Calculated properties

| compound | symmetry | case | method | result |
|---|---|---|---|---|
| Ca0.5La0.5Ni2Ge2 | I4/mmm, no. 139 | configurationally random alloy | r2SCAN | mixing enthalpy 2.6 meV atom⁻¹; regular solution parameter Ω 0.052 eV per shared site; density 6.91 g/cm^3; excess volume relative to Vegard's law 0.4 % |
| MgTe0.938O0.062 | P6_3mc, no. 186 | configurationally random alloy | r2SCAN+rVV10 | mixing enthalpy 52.2 meV atom⁻¹; regular solution parameter Ω 1.781 eV per shared site; density 3.84 g/cm^3; excess volume relative to Vegard's law -0.8 % |
| CrNbGaC | P6_3/mmc, no. 194 | configurationally random alloy | r2SCAN | mixing enthalpy 48.6 meV atom⁻¹; regular solution parameter Ω 0.389 eV per shared site; density 7.11 g/cm^3; excess volume relative to Vegard's law 0.9 % |
| Ti0.625V0.375O2 | Pbca | random alloy | r2SCAN | mixing enthalpy 12.1 meV atom⁻¹; regular solution parameter Ω 0.155 eV per shared site; total spin moment per atom 0.12 Bohr magnetons per atom; density 4.25 g/cm^3; excess volume relative to Vegard's law 0.3 % |
| BiSb3Te3 | R-3m, no. 166 | configurationally random alloy | r2SCAN+rVV10 | mixing enthalpy 2.8 meV atom⁻¹; regular solution parameter Ω 0.026 eV per shared site; density 6.90 g/cm^3; excess volume relative to Vegard's law 0.3 % |
| Hf0.5Ta0.5C | Fm-3m, no. 225 | configurationally random alloy | r2SCAN | mixing enthalpy -29.4 meV atom⁻¹; regular solution parameter Ω -0.236 eV per shared site; density 13.57 g/cm^3; excess volume relative to Vegard's law -0.5 % |
| CuB(S0.75Se0.25)2 | I-42d, no. 122 | configurationally random alloy | r2SCAN | mixing enthalpy 10.1 meV atom⁻¹; regular solution parameter Ω 0.108 eV per shared site; density 4.56 g/cm^3; excess volume relative to Vegard's law 0.0 % |
| GaTeSe (36.4% Se) | P6_3/mmc, no. 194 | configurationally random alloy | r2SCAN+rVV10 | mixing enthalpy 13.2 meV atom⁻¹; regular solution parameter Ω 0.114 eV per shared site; density 5.24 g/cm^3; excess volume relative to Vegard's law 0.9 % |
| Mo0.375W0.625O3 | P2_1/c, no. 14 | configurationally random alloy | r2SCAN | mixing enthalpy 2.8 meV atom⁻¹; regular solution parameter Ω 0.048 eV per shared site; density 6.18 g/cm^3; excess volume relative to Vegard's law -0.3 % |
| GdYBiO2 | I4/mmm, no. 139 | configurationally random alloy | r2SCAN | mixing enthalpy 0.6 meV atom⁻¹; regular solution parameter Ω 0.006 eV per shared site; total spin moment per atom 0.00 Bohr magnetons per atom; density 7.87 g/cm^3; excess volume relative to Vegard's law 0.2 % |